Computed values

crystal & symmetry & system & method & remark & defect formation enthalpy ΔH$_f$ [eV] \\
\hline
Sr$_3$NiAl$_3$Ge$_2$ & P31m, #157 & neutral Al vacancy defect (VAl), 27-atom cell, from the pure elements & DFT-r2SCAN & - & 1.17 \\
Li$_2$MgZnN$_2$ & R3m, #160 & neutral antisite Li on the Mg sublattice (LiMg), 24-atom cell, from the pure elements & vdW-DF-cx & doubtful: it includes the strain energy of another functional's geometry & 1.50 \\
UIrSi3 & I4mm & neutral U vacancy, 25-atom cell, from the pure elements & optB86b-vdW & doubtful: it includes the strain energy of another functional's geometry & 2.37 \\
Mg$_3$InAlO$_6$ & R3m, #160 & neutral O vacancy defect (VO) (site 6 of 6), 33-atom cell, from the pure elements & DFT-HSE06 & doubtful: it includes the strain energy of another functional's geometry & 4.94 \\